Calculated properties

Within r2SCAN, the nickel tin antimonide Ni2SnSb [No. 187] (+0.75% (11-20) biaxial strain) is found to have a density of states within about 0.2 eV of the Fermi level of 0.482 states/eV per atom, a mean Fermi velocity of 6.682 10⁵ m/s, an energy relative to the unstrained cell of 1.079 meV/atom and a mean in-plane stress, positive in tension of 1.357 GPa.
the thallium chromium chloride TlCrCl3 [No. 62] was studied in r2SCAN+U+rVV10, where its energy above hull equals 12 meV/atom, its density equals 4.95 g/cm³ and its formation energy with spin-orbit coupling equals -1.255 eV/atom.
ScZr2Pd2 [P4/mbm] was studied in r2SCAN, where its field gradient Vzz (Sc) equals 2.83 ×10²¹ V/m², its field gradient's asymmetry (Sc) equals 0.00, its quadrupole coupling size (Sc) equals 15.1 MHz, its highest NQR line (Sc) equals 3.23 MHz, its field gradient Vzz (Zr) equals 3.40 ×10²¹ V/m² and its field gradient's asymmetry (Zr) equals 0.41.
Within HSE06, the lithium magnesium ruthenium hydride LiMg4Ru2H13 [No. 194] is found to have a computed least direct gap of 4.53 eV and a computed band gap with spin-orbit coupling of 4.50 eV.